Computed values

| Formula | Space group | Case | Functional | Remark | Result |
|---|---|---|---|---|---|
| SnGeO2 | P4/nmm | +2% uniaxial strain along [100] | LDA | - | lowest optical phonon at the zone centre (negative if imaginary) 32.52 cm⁻¹ |
| Li2InGaO4 | I-4 | at 12 GPa | GGA-PBEsol | - | lowest optical phonon at the zone centre (negative if imaginary) 135.6 cm⁻¹ |
| MgCu2SnTe4 | P-42m | - | r²SCAN | metallic, and in good metals electrons carry most of the heat; the lattice part leaves out scattering by electrons, so may be too high | lowest optical phonon at the zone centre (negative if imaginary) 50.87 cm⁻¹; mean lattice thermal conductivity at 300 K 7.063 W/(m K); lattice thermal conductivity across the c axis at 300 K 7.516 W/(m K); lattice thermal conductivity along the c axis at 300 K 6.156 W/(m K); mean lattice thermal conductivity at 300 K with a single isotope of each element 7.210 W/(m K) |
| CrCo2Al | Fm-3m | +2% biaxial strain in the (001) plane | r²SCAN | - | lowest optical phonon at the zone centre (negative if imaginary) 232.6 cm⁻¹ |
| Mg2Zn3O5 | R3m | - | r²SCAN | - | lowest optical phonon at the zone centre (negative if imaginary) 63.55 cm⁻¹; mean electronic relative permittivity 3.636; long-wavelength refractive index (mean over directions) 1.907 |
| Ni3Ag3Sn2 | P-6m2 | - | GGA-PBEsol | - | lowest optical phonon at the zone centre (negative if imaginary) 69.86 cm⁻¹ |
| FeAuF6 | R-3 | - | MACE-MPA-0 (machine-learned potential) | - | lowest optical phonon at the zone centre (negative if imaginary) -75.79 cm⁻¹ |
| Ta3Sb2 | R-3m | on the lattice of Sc3Sb2 | GGA-PBEsol | - | lowest optical phonon at the zone centre (negative if imaginary) 22.98 cm⁻¹ |